## In₄SnSe₇ (indium tin selenide) (Pmn2₁)
r²SCAN+rVV10 results
electron effective mass m_n* (density of states): 1.3 m₀
effective density of states in the conduction band at room temperature: 3.8e+19 cm⁻³
E_CB2 − E_CB1: 0.00 eV
valence-band hole effective mass: 1.9 m₀
valence-band density-of-states effective mass: 2.7 m₀
effective valence band density of states (300 K): 1.1e+20 cm⁻³

## Cs₂MgZn₂Se₄ (cesium magnesium zinc selenide) (C2/m)
r²SCAN+rVV10 results
electron effective mass m_n* (density of states): 0.23 m₀
effective density of states in the conduction band at room temperature: 2.8e+18 cm⁻³
E_CB2 − E_CB1: 0.30 eV
valence-band hole effective mass: 1.1 m₀
valence-band density-of-states effective mass: 2.7 m₀
effective valence band density of states (300 K): 1.1e+20 cm⁻³

## CaAlCl5 (C2/c)
r²SCAN+rVV10 results
electron effective mass m_n* (density of states): 0.52 m₀
effective density of states in the conduction band at room temperature: 9.4e+18 cm⁻³
E_CB2 − E_CB1: 0.65 eV
valence-band hole effective mass: 10 m₀
valence-band density-of-states effective mass: 12 m₀
effective valence band density of states (300 K): 1.1e+21 cm⁻³

## Cl₂F₄NpRb₂ (C2/m)
r²SCAN+rVV10 results
electron effective mass m_n* (density of states): 27 m₀
effective density of states in the conduction band at room temperature: 3.5e+21 cm⁻³
gap to the next-higher conduction band in the same spin channel: 0.13 eV
energy distance to the bottom of the conduction band of opposite spin: 0.68 eV
valence-band density-of-states effective mass: 24 m₀
effective valence band density of states (300 K): 3e+21 cm⁻³

## Rb₂NaPaSe₄ (rubidium sodium protactinium selenide) (P2/m)
r²SCAN+rVV10 results
electron effective mass m_n* (density of states): 16 m₀
effective density of states in the conduction band at room temperature: 1.6e+21 cm⁻³
E_CB2 − E_CB1: 0.01 eV
valence-band hole effective mass: 2.0 m₀
valence-band density-of-states effective mass: 3.0 m₀
effective valence band density of states (300 K): 1.3e+20 cm⁻³

## BaCaS₂ (barium calcium sulfide) (P4/nmm)
r²SCAN+rVV10 results
electron effective mass m_n* (density of states): 0.71 m₀
effective density of states in the conduction band at room temperature: 1.5e+19 cm⁻³
E_CB2 − E_CB1: 0.49 eV
valence-band hole effective mass: 1.0 m₀
valence-band density-of-states effective mass: 2.3 m₀
effective valence band density of states (300 K): 8.9e+19 cm⁻³

## BaCuNiF₇ (barium copper nickel fluoride) (C2)
r²SCAN+U results
electron effective mass m_n* (density of states): 10 m₀
effective density of states in the conduction band at room temperature: 8.1e+20 cm⁻³
gap to the next-higher conduction band in the same spin channel: 0.00 eV
valence-band hole effective mass: 21 m₀
valence-band density-of-states effective mass: 14 m₀
effective valence band density of states (300 K): 1.3e+21 cm⁻³

## HfTi₂Pd₄Sb₄ (hafnium titanium palladium antimonide) (I4̄2m)
r2SCAN results
electron effective mass m_n* (density of states): 3.7 m₀
effective density of states in the conduction band at room temperature: 1.8e+20 cm⁻³
E_CB2 − E_CB1: 0.00 eV
valence-band hole effective mass: 0.89 m₀
valence-band density-of-states effective mass: 2.1 m₀
effective valence band density of states (300 K): 7.8e+19 cm⁻³

## ZrWMoO₈ (zirconium tungsten molybdenum oxide) (R3)
r2SCAN results
electron effective mass m_n* (density of states): 4.4 m₀
effective density of states in the conduction band at room temperature: 2.3e+20 cm⁻³
E_CB2 − E_CB1: 0.00 eV
valence-band hole effective mass: 9.3 m₀
valence-band density-of-states effective mass: 10 m₀
effective valence band density of states (300 K): 7.9e+20 cm⁻³

## Sr₃PbBr₈ (strontium lead bromide) (C222)
r²SCAN+rVV10 results
electron effective mass m_n* (density of states): 3.3 m₀
effective density of states in the conduction band at room temperature: 1.5e+20 cm⁻³
E_CB2 − E_CB1: 0.22 eV
valence-band hole effective mass: 2.2 m₀
valence-band density-of-states effective mass: 4.0 m₀
effective valence band density of states (300 K): 2e+20 cm⁻³

## Bi₃CmO₆ (R3)
r2SCAN results
electron effective mass m_n* (density of states): 3.5 m₀
effective density of states in the conduction band at room temperature: 1.6e+20 cm⁻³
gap to the next-higher conduction band in the same spin channel: 0.43 eV
energy distance to the bottom of the conduction band of opposite spin: 0.01 eV
valence-band hole effective mass: 1.5 m₀
valence-band density-of-states effective mass: 1.5 m₀

## Ag₃In₂O₁₂P₃ (C2/c)
r2SCAN results
electron effective mass m_n* (density of states): 0.40 m₀
effective density of states in the conduction band at room temperature: 6.3e+18 cm⁻³
E_CB2 − E_CB1: 2.13 eV
valence-band hole effective mass: 14 m₀
valence-band density-of-states effective mass: 12 m₀
effective valence band density of states (300 K): 1e+21 cm⁻³